Compound	Symmetry	Functional	Result
SrCuPS<sub>4</sub>	I-4, tetragonal	r²SCAN+rVV10	copper 3d occupation number per atom 9.7; copper 3d band centre (filled states only, valence band top at zero) -1.73 eV; phosphorus 3p occupation number per atom 2.9; sulfur 3p occupation number per atom 4.8; sulfur 3p band centre (filled states only, valence band top at zero) -3.23 eV
C<sub>4</sub>H<sub>8</sub>CuN<sub>2</sub>O<sub>6</sub>	P2<sub>1</sub>/c, monoclinic	r²SCAN+U+rVV10	nitrogen 2p occupation number per atom 4.2; nitrogen 2p band centre (filled states only, valence band top at zero) -5.43 eV; hydrogen 1s occupation number per atom 0.6; hydrogen 1s band centre (filled states only, valence band top at zero) -6.76 eV; copper 3d occupation number per atom 9.2; copper 3d band centre (filled states only, valence band top at zero) -3.04 eV
YHf<sub>2</sub>Sn	Cmcm, orthorhombic	r2SCAN	tin 5p occupation number per atom 3.3; centroid of the occupied Sn 5p PDOS (E<sub>F</sub> = 0) -2.18 eV
La<sub>3</sub>Ga<sub>3</sub>Al<sub>2</sub>	Cmcm, orthorhombic	r2SCAN	gallium 4p occupation number per atom 2.2; centroid of the occupied Ga 4p PDOS (E<sub>F</sub> = 0) -2.05 eV; aluminum 3p occupation number per atom 2.0; centroid of the occupied Al 3p PDOS (E<sub>F</sub> = 0) -2.87 eV
Na<sub>3</sub>InSb<sub>2</sub>	P2<sub>1</sub>/c, monoclinic	r²SCAN+rVV10	indium 5s occupation number per atom 1.2; indium 5s band centre (filled states only, valence band top at zero) -5.91 eV; indium 5p occupation number per atom 2.0; antimony 5s occupation number per atom 1.6; antimony 5s band centre (filled states only, valence band top at zero) -8.71 eV; antimony 5p occupation number per atom 4.2
Ru3RhGa4	Pmmm	r2SCAN	gallium 4p occupation number per atom 2.0; centroid of the occupied Ga 4p PDOS (E<sub>F</sub> = 0) -4.08 eV
Rh3SiB	P21/m	r2SCAN	rhodium 4d occupation number per atom 8.3; centroid of the occupied Rh 4d PDOS (E<sub>F</sub> = 0) -3.06 eV; silicon 3p occupation number per atom 2.6; centroid of the occupied Si 3p PDOS (E<sub>F</sub> = 0) -4.50 eV; boron 2p occupation number per atom 2.3; centroid of the occupied B 2p PDOS (E<sub>F</sub> = 0) -5.20 eV
Ca<sub>3</sub>AlAs<sub>3</sub>	Cmce, orthorhombic	r²SCAN+rVV10	aluminum 3p occupation number per atom 2.0; arsenic 4s occupation number per atom 1.6; arsenic 4s band centre (filled states only, valence band top at zero) -9.90 eV; arsenic 4p occupation number per atom 4.6; arsenic 4p band centre (filled states only, valence band top at zero) -1.62 eV
MnAl2AsO8	Cmmm	r²SCAN+U	arsenic 4p occupation number per atom 1.2; centroid of the occupied As 4p PDOS (E<sub>F</sub> = 0) -5.87 eV; oxygen 2p occupation number per atom 5.0; centroid of the occupied O 2p PDOS (E<sub>F</sub> = 0) -2.91 eV
LaCe3Ti4O12	Pm	r²SCAN+U	cerium 4f occupation number per atom 1.2; cerium 4f band centre (filled states only, valence band top at zero) -0.86 eV; titanium 3d occupation number per atom 2.1; titanium 3d band centre (filled states only, valence band top at zero) -3.88 eV; oxygen 2p occupation number per atom 4.9; oxygen 2p band centre (filled states only, valence band top at zero) -5.09 eV
ordered Sr<sub>0.2</sub>Ca<sub>0.8</sub>Sn<sub>3</sub>	P4/mmm, tetragonal	r2SCAN	tin 5s occupation number per atom 1.7; centroid of the occupied Sn 5s PDOS (E<sub>F</sub> = 0) -6.88 eV; tin 5p occupation number per atom 2.7; centroid of the occupied Sn 5p PDOS (E<sub>F</sub> = 0) -2.80 eV
C14H13BrO4	P-1	r²SCAN+rVV10	carbon 2p occupation number per atom 2.7; carbon 2p band centre (filled states only, valence band top at zero) -5.10 eV; hydrogen 1s occupation number per atom 0.7; hydrogen 1s band centre (filled states only, valence band top at zero) -5.83 eV; oxygen 2p occupation number per atom 4.4; oxygen 2p band centre (filled states only, valence band top at zero) -4.27 eV
C9H12INO3	P21	r²SCAN+rVV10	nitrogen 2p occupation number per atom 3.9; nitrogen 2p band centre (filled states only, valence band top at zero) -7.50 eV; iodine 5p occupation number per atom 4.9; iodine 5p band centre (filled states only, valence band top at zero) -1.43 eV
Rh2MnIn	P4/mmm	r2SCAN	indium 5p occupation number per atom 2.1; centroid of the occupied In 5p PDOS (E<sub>F</sub> = 0) -3.70 eV
Rb2ThI2Cl4	I4/mmm	r²SCAN+rVV10	rubidium 4p occupation number per atom 6.0; rubidium 4p band centre (filled states only, valence band top at zero) -9.61 eV; thorium 6d occupation number per atom 2.2; thorium 5f occupation number per atom 0.7; thorium 5f band centre (filled states only, valence band top at zero) -1.13 eV; iodine 5p occupation number per atom 5.4
V<sub>5</sub>Fe<sub>5</sub>Si<sub>6</sub>	Amm2, orthorhombic	r2SCAN	vanadium 3d occupation number per atom 4.0; centroid of the occupied V 3d PDOS (E<sub>F</sub> = 0) -1.94 eV; iron 3d occupation number per atom 6.9; centroid of the occupied Fe 3d PDOS (E<sub>F</sub> = 0) -2.80 eV; silicon 3p occupation number per atom 3.1; centroid of the occupied Si 3p PDOS (E<sub>F</sub> = 0) -4.50 eV
C<sub>16</sub>H<sub>28</sub>Cl<sub>2</sub>N<sub>4</sub>PdS<sub>2</sub>	P-1, triclinic	r²SCAN+rVV10	carbon 2p occupation number per atom 3.0; carbon 2p band centre (filled states only, valence band top at zero) -5.27 eV; sulfur 3p occupation number per atom 4.1; sulfur 3p band centre (filled states only, valence band top at zero) -2.16 eV; chlorine 3p occupation number per atom 5.5; chlorine 3p band centre (filled states only, valence band top at zero) -1.90 eV
Ni<sub>2</sub>RhGa	I-4m2, tetragonal	r2SCAN	nickel 3d occupation number per atom 8.8; centroid of the occupied Ni 3d PDOS (E<sub>F</sub> = 0) -2.13 eV; rhodium 4d occupation number per atom 8.4; centroid of the occupied Rh 4d PDOS (E<sub>F</sub> = 0) -2.93 eV; gallium 4s occupation number per atom 1.2; centroid of the occupied Ga 4s PDOS (E<sub>F</sub> = 0) -7.60 eV
Tb2Mn3Si5	P4/mnc	r2SCAN	terbium 5d occupation number per atom 2.5; centroid of the occupied Tb 5d PDOS (E<sub>F</sub> = 0) -3.09 eV; manganese 3d occupation number per atom 5.9; centroid of the occupied Mn 3d PDOS (E<sub>F</sub> = 0) -2.39 eV; silicon 3p occupation number per atom 2.9; centroid of the occupied Si 3p PDOS (E<sub>F</sub> = 0) -3.91 eV
Ti2GeO6	P42/mnm	r2SCAN	oxygen 2p occupation number per atom 4.9; oxygen 2p band centre (filled states only, valence band top at zero) -2.99 eV
GdCo3Ga2	P6/mmm	r2SCAN	gallium 4s occupation number per atom 1.1; centroid of the occupied Ga 4s PDOS (E<sub>F</sub> = 0) -7.34 eV; gallium 4p occupation number per atom 2.4; centroid of the occupied Ga 4p PDOS (E<sub>F</sub> = 0) -3.64 eV
HfCu<sub>2</sub>Zn	Fm-3m, cubic	r2SCAN	hafnium 5d occupation number per atom 3.7; centroid of the occupied Hf 5d PDOS (E<sub>F</sub> = 0) -2.45 eV; copper 3d occupation number per atom 9.7; centroid of the occupied Cu 3d PDOS (E<sub>F</sub> = 0) -3.49 eV; zinc 3d occupation number per atom 9.9; centroid of the occupied Zn 3d PDOS (E<sub>F</sub> = 0) -7.22 eV
PbTiS<sub>3</sub>	Pnma, orthorhombic	r2SCAN	lead 6s occupation number per atom 1.9; lead 6s band centre (filled states only, valence band top at zero) -7.00 eV; lead 6p occupation number per atom 1.5; titanium 3d occupation number per atom 2.5; sulfur 3p occupation number per atom 4.6; sulfur 3p band centre (filled states only, valence band top at zero) -2.56 eV
BaSi(PO<sub>4</sub>)<sub>2</sub>	R-3m, rhombohedral	r2SCAN	barium 5p occupation number per atom 6.0; barium 5p band centre (filled states only, valence band top at zero) -11.18 eV; silicon 3p occupation number per atom 1.0; silicon 3p band centre (filled states only, valence band top at zero) -7.87 eV; phosphorus 3p occupation number per atom 1.1; phosphorus 3p band centre (filled states only, valence band top at zero) -5.70 eV